We ran r2SCAN+rVV10 with HSE06 band edges on P63/mmc Mg(0001) on Fm-3m Rb2Se(110), fit 3 (remark: this method failed a lab check: a barrier's change between two metals on one substrate) and found that its Schottky barrier Φn is 0.302 eV and its Schottky barrier Φp is 2.33 eV. We ran r2SCAN with HSE06 band edges on Ti₅Si₃ on a Si(110) substrate, with interfacial Li (remark: this method failed its lab check) and found that its Schottky barrier Φn is 0.06 eV and its Schottky barrier Φp is 1.06 eV. We ran r2SCAN+rVV10 with HSE06 band edges on Cmce CoGe2(110) on F-43m BeTe(110) (remark: this method failed a lab check: a barrier's change between two metals on one substrate) and found that its Schottky barrier Φn is 1.68 eV and its Schottky barrier Φp is 0.706 eV. When I4̄2d MgSiAs₂(110) contacted by Im3̄m Ta(100) is calculated with r2SCAN+rVV10 with HSE06 band edges (remark: this method failed a lab check: a barrier's change between two metals on one substrate), the Schottky barrier Φn is 0.833 eV and the Schottky barrier Φp is 0.923 eV. When C2/c Y₂SiO₅(111̄) contacted by P6₃/mmc Zr(101̄1) is calculated with r2SCAN+rVV10 with HSE06 band edges (remark: this method failed a lab check: a barrier's change between two metals on one substrate), the Schottky barrier Φn is 1.46 eV and the Schottky barrier Φp is 5.10 eV. When YIr2 on AlSb(110) is calculated with r2SCAN with HSE06 band edges (remark: this method failed its lab check), the Schottky barrier Φn is 0.86 eV and the Schottky barrier Φp is 0.71 eV. We ran r2SCAN with HSE06 band edges on RhPb on an AlN(0001̄) substrate (remark: this method failed its lab check) and found that its Schottky barrier Φn is 3.68 eV and its Schottky barrier Φp is 1.93 eV. When I4/m Ba₂CaWO₆(110) contacted by Fm3̄m TaN(100) is calculated with r2SCAN+rVV10 with HSE06 band edges (remark: this method failed a lab check: a barrier's change between two metals on one substrate), the Schottky barrier Φn is 0.28 eV and the Schottky barrier Φp is 3.96 eV. When Zr2Rh on Si(111) is calculated with r2SCAN with HSE06 band edges (remark: this method failed its lab check), the Schottky barrier Φn is 0.32 eV and the Schottky barrier Φp is 0.80 eV. We ran r2SCAN+rVV10 with HSE06 band edges on I4₁/amd ThCl₄(001) contacted by Fm3̄m NbN(100) (remark: this method failed a lab check: a barrier's change between two metals on one substrate) and found that its Schottky barrier Φn is 0.531 eV and its Schottky barrier Φp is 4.55 eV. We ran r2SCAN with HSE06 band edges on Ni₂Ga₃ on a Ge(110) substrate (remark: this method failed its lab check) and found that its Schottky barrier Φn is 0.51 eV and its Schottky barrier Φp is 0.14 eV. When Fe₂B on a ZnO(0001) substrate is calculated with r2SCAN with HSE06 band edges (remark: this method failed its lab check), the Schottky barrier Φn is 0.06 eV and the Schottky barrier Φp is 2.43 eV.